| crystal | space group | system | method | remark | result |
|---|---|---|---|---|---|
| MoSi2-type TaNi2(110)/rhombohedral Bi2Te3(0001) | - | - | r2SCAN+rVV10 | - | shortest interatomic distance across the interface 2.59 Å |
| amorphous HfO2 | - | Cl on O's site, mean over sites, Fermi level at the valence band's top, against Cl2 molecules and O2 molecules | r²SCAN | the same calculation in HSE06 failed its lab check; a learned potential made the glass | formation energy in charge state +1 0.60 eV; formation energy in charge state 0 4.53 eV; formation energy in charge state -1 8.34 eV |
| YRh2Sn | P4/mmm | - | r²SCAN | - | interband part of Im ε(ω) at a photon energy of 3 eV 8.4; interband part of Im ε(ω) at a photon energy of 5 eV 10 |
| Sr2NiAuP2 | P-6m2 | - | r²SCAN | - | wavelength of the dip in reflectivity 720 nm; reflectance at the dip minimum 33 % |